Calculations on KIrO4 (I41/a) with r2SCAN yield a formation enthalpy of -0.93 eV per atom. With r²SCAN+rVV10, we obtain for CsSrBrCl2 (P4/mmm) a formation enthalpy of -2.54 eV per atom.